Computed values

At the DFT (r2SCAN) level, Ba3ScHf2O9 (P-3m1, trigonal) shows a states at Fermi level with spin-orbit coupling of 0.39 per eV per atom.
According to DFT (r2SCAN), HfBeB (P-6m2) has a states at Fermi level with spin-orbit coupling of 0.31 per eV per atom and a cohesive energy with spin-orbit coupling of 5.99 eV/atom.
At the DFT (r2SCAN) level, Fe4Ni5Pt2 (C2/m, monoclinic) shows a states at Fermi level with spin-orbit coupling of 0.73 per eV per atom and a cohesive energy with spin-orbit coupling of 4.79 eV/atom.
According to DFT (r2SCAN), Mn2Pt3Al (Cmmm, orthorhombic) has a states at Fermi level with spin-orbit coupling of 0.21 per eV per atom and a cohesive energy with spin-orbit coupling of 5.09 eV/atom.
According to DFT (r2SCAN), SrPtGeSi2 (I4mm, tetragonal) has a states at Fermi level with spin-orbit coupling of 0.28 per eV per atom.
According to DFT (r2SCAN), ZrTaIr2 (Amm2) has a states at Fermi level with spin-orbit coupling of 0.57 per eV per atom and a cohesive energy with spin-orbit coupling of 7.26 eV/atom.
According to DFT (r2SCAN), Mg3IrIn3 (P63/mmc, hexagonal) has a states at Fermi level with spin-orbit coupling of 0.38 per eV per atom.
At the DFT (r2SCAN) level, Ta2Cr3Si (P63/mmc, hexagonal) shows a states at Fermi level with spin-orbit coupling of 0.31 per eV per atom and a cohesive energy with spin-orbit coupling of 5.31 eV/atom.